First-principles data

According to r²SCAN, Ca5In2 (R-3m) has a plasmonic quality −ε1/ε2 at 633 nm of 0.27, a sunlight absorbed by an opaque piece of 48 %, a daylight through a 10 nm film of 34 %, a width of hyperbolic range of 0.00 eV and a mean interband ε2 from 800 to 2500 nm of 26.